First-principles data

* SrV₄O₈ (C2/m, no. 12): spin-polarised G0W0@HSE06 (with r²SCAN+U's spin-orbit coupling added) conduction band edge spin splitting (HSE06+G0W0 with SOC) 0.38 eV, HSE06+G0W0 band gap with spin-orbit coupling 2.27 eV, energy of the lowest unoccupied d state above the CBM (G0W0 on HSE06, with SOC) 0.00 eV
* Fe3O4 (Imma): spin-polarised G0W0@HSE06 (with PBEsol+U's spin-orbit coupling added) conduction band edge spin splitting (HSE06+G0W0 with SOC) 0.96 eV, energy of the lowest unoccupied d state above the CBM (G0W0 on HSE06, with SOC) 0.00 eV